First-principles data

formula	symmetry	case	theory	cell volume per atom [Å³ per atom]
HfPtSe<sub>6</sub>Sn	R3	P = 4 GPa	r²SCAN+D3(BJ)	22
CdS2O7	P-1	-	PET-OMat-S (machine-learned potential)	16